1. AgZn6Ga8 (R-3): DFT-r2SCAN energy above the ground-state hull 98 meV/atom, crystal binding energy relative to isolated atoms 2.21 eV/atom, density of states at the Fermi level 0.33 per eV per atom, bare electronic specific heat coefficient γ 11.7 mJ/(mol K²), D_calc 6.90 g cm⁻³
2. LaRh2In (P63/mmc): DFT-r2SCAN energy above the ground-state hull 89 meV/atom, crystal binding energy relative to isolated atoms 4.95 eV/atom, density of states at the Fermi level 0.60 per eV per atom, bare electronic specific heat coefficient γ 5.68 mJ/(mol K²), D_calc 9.17 g cm⁻³
3. Ca3Zn2Ga (P-3m1): DFT-r2SCAN energy above the ground-state hull 34 meV/atom, crystal binding energy relative to isolated atoms 2.33 eV/atom, density of states at the Fermi level 0.55 per eV per atom, bare electronic specific heat coefficient γ 7.80 mJ/(mol K²), D_calc 3.65 g cm⁻³
4. Ca2NiPd3Ga4 (P-4m2): DFT-r2SCAN energy above the ground-state hull 44 meV/atom, crystal binding energy relative to isolated atoms 3.91 eV/atom, density of states at the Fermi level 0.57 per eV per atom, bare electronic specific heat coefficient γ 13.5 mJ/(mol K²), D_calc 6.72 g cm⁻³
5. Mn5Ga2Al (I4/mmm): DFT-r2SCAN energy above the ground-state hull 29 meV/atom, crystal binding energy relative to isolated atoms 3.38 eV/atom, density of states at the Fermi level 0.49 per eV per atom, bare electronic specific heat coefficient γ 9.20 mJ/(mol K²), D_calc 6.52 g cm⁻³
6. Cs3Cu2SnBr9 (P-3m1): r2SCAN+rVV10 energy above the ground-state hull 30 meV/atom, crystal binding energy relative to isolated atoms 3.05 eV/atom, density of states at the Fermi level 0.27 per eV per atom, bare electronic specific heat coefficient γ 9.4 mJ/(mol K²), D_calc 5.02 g cm⁻³, heat of formation with spin-orbit effects included -1.215 eV/atom
7. Ra4LuIr3O12 (R-3m): DFT-r2SCAN energy above the ground-state hull 0.0 meV/atom, crystal binding energy relative to isolated atoms 5.47 eV/atom, density of states at the Fermi level 0.37 per eV per atom, bare electronic specific heat coefficient γ 17.4 mJ/(mol K²), D_calc 10.25 g cm⁻³, heat of formation with spin-orbit effects included -2.200 eV/atom
8. CaLaCuIn (F-43m): DFT-r2SCAN energy above the ground-state hull 113 meV/atom, crystal binding energy relative to isolated atoms 3.41 eV/atom, density of states at the Fermi level 0.72 per eV per atom, bare electronic specific heat coefficient γ 6.80 mJ/(mol K²), D_calc 5.51 g cm⁻³
9. MnNiAs6 (C2/m): DFT-r2SCAN energy above the ground-state hull 30 meV/atom, crystal binding energy relative to isolated atoms 3.32 eV/atom, density of states at the Fermi level 0.42 per eV per atom, bare electronic specific heat coefficient γ 8.00 mJ/(mol K²), D_calc 6.27 g cm⁻³
10. HfTa2Te6 (C2/m): r2SCAN+rVV10 energy above the ground-state hull 41 meV/atom, crystal binding energy relative to isolated atoms 4.84 eV/atom, density of states at the Fermi level 0.51 per eV per atom, bare electronic specific heat coefficient γ 10.89 mJ/(mol K²), D_calc 8.53 g cm⁻³, heat of formation with spin-orbit effects included -0.568 eV/atom
11. Sc5ZnGa4 (P4/mmm): DFT-r2SCAN energy above the ground-state hull 45 meV/atom, crystal binding energy relative to isolated atoms 3.89 eV/atom, density of states at the Fermi level 0.47 per eV per atom, bare electronic specific heat coefficient γ 11.2 mJ/(mol K²), D_calc 5.09 g cm⁻³
12. La2FeIrSi4 (Amm2): DFT-r2SCAN energy above the ground-state hull 30 meV/atom, crystal binding energy relative to isolated atoms 5.57 eV/atom, density of states at the Fermi level 0.45 per eV per atom, bare electronic specific heat coefficient γ 8.48 mJ/(mol K²), D_calc 7.09 g cm⁻³, heat of formation with spin-orbit effects included -0.780 eV/atom